r2SCAN run on KNaTeO3·3H2O (P31c) finished: stiffness coefficient c11 = 52.3 GPa, stiffness coefficient c12 = 15.4 GPa, stiffness coefficient c13 = 20.3 GPa, stiffness coefficient c33 = 42.1 GPa, stiffness coefficient c44 = 18.7 GPa, stiffness coefficient c15 = 0.0 GPa
r2SCAN run on SrInAl (No. 46) finished: stiffness coefficient c44 = 32.1 GPa, stiffness coefficient c55 = 31.5 GPa, stiffness coefficient c66 = 38.7 GPa
r²SCAN+rVV10 run on C₁₂H₁₂Br₃N₂Sb (No. 2) finished: stiffness coefficient c11 = 44.6 GPa, stiffness coefficient c12 = 28.9 GPa, stiffness coefficient c13 = 3.4 GPa, stiffness coefficient c22 = 39.7 GPa, stiffness coefficient c23 = 6.9 GPa, stiffness coefficient c33 = 14.2 GPa
r²SCAN+rVV10 run on SrAg₂SnSe₄ (No. 23) finished: stiffness coefficient c44 = 13.4 GPa, stiffness coefficient c55 = 15.1 GPa, stiffness coefficient c66 = 15.7 GPa
r2SCAN run on LaScGa₄ (No. 191) finished: stiffness coefficient c11 = 150 GPa, stiffness coefficient c12 = 36.7 GPa, stiffness coefficient c13 = 68.7 GPa, stiffness coefficient c33 = 73.9 GPa, stiffness coefficient c44 = 70.4 GPa
r2SCAN run on YFeNi (Imma) finished: stiffness coefficient c44 = 58.6 GPa, stiffness coefficient c55 = 46.2 GPa, stiffness coefficient c66 = 34.6 GPa
r²SCAN+rVV10 run on Bi₄TeS₅ (No. 12) finished: stiffness coefficient c11 = 72.6 GPa, stiffness coefficient c12 = 16.8 GPa, stiffness coefficient c13 = 15.1 GPa, stiffness coefficient c22 = 88.2 GPa, stiffness coefficient c23 = 31.6 GPa, stiffness coefficient c33 = 40.4 GPa
r2SCAN run on K₂WO₄ (No. 12) finished: stiffness coefficient c46 = 1.0 GPa
r2SCAN run on RhIrAl2 (Fm-3m) finished: stiffness coefficient c11 = 354 GPa, stiffness coefficient c12 = 173 GPa, stiffness coefficient c44 = 132 GPa
r2SCAN run on MnRhAl₂ (No. 123) finished: stiffness coefficient c11 = 266 GPa, stiffness coefficient c12 = 46.9 GPa, stiffness coefficient c13 = 97.5 GPa, stiffness coefficient c33 = 168 GPa, stiffness coefficient c44 = 129 GPa, stiffness coefficient c66 = 104 GPa
r2SCAN run on BaEu₂ZnO₅ (No. 62) finished: stiffness coefficient c11 = 219 GPa, stiffness coefficient c12 = 71.8 GPa, stiffness coefficient c13 = 89.2 GPa, stiffness coefficient c22 = 260 GPa, stiffness coefficient c23 = 71.1 GPa, stiffness coefficient c33 = 191 GPa
r2SCAN run on ScMnCoC2 (I-4m2) finished: stiffness coefficient c11 = 380 GPa, stiffness coefficient c12 = 123 GPa, stiffness coefficient c13 = 82.7 GPa, stiffness coefficient c33 = 224 GPa, stiffness coefficient c44 = 54.4 GPa, stiffness coefficient c66 = 194 GPa
r2SCAN run on Nb2PtAl (P4/mmm) (remark: elastically unstable) finished: stiffness coefficient c11 = 194 GPa, stiffness coefficient c12 = 215 GPa, stiffness coefficient c13 = 157 GPa, stiffness coefficient c33 = 292 GPa, stiffness coefficient c44 = 95.2 GPa, stiffness coefficient c66 = 89.6 GPa
r2SCAN run on Na3Sr(CO3)(PO4) (P21) finished: stiffness coefficient c46 = -3.1 GPa
r2SCAN run on In₃Ga₄Sn₂ (No. 2) finished: stiffness coefficient c44 = 11.5 GPa, stiffness coefficient c55 = 8.4 GPa, stiffness coefficient c66 = 11.8 GPa, stiffness coefficient c14 = 1.2 GPa, stiffness coefficient c15 = -0.4 GPa, stiffness coefficient c16 = -5.6 GPa
r2SCAN run on In₈Ga₃ (No. 12) (remark: elastically unstable) finished: stiffness coefficient c44 = -0.5 GPa, stiffness coefficient c55 = 5.1 GPa, stiffness coefficient c66 = 12.5 GPa, stiffness coefficient c15 = -2.8 GPa, stiffness coefficient c25 = -4.5 GPa, stiffness coefficient c35 = -0.5 GPa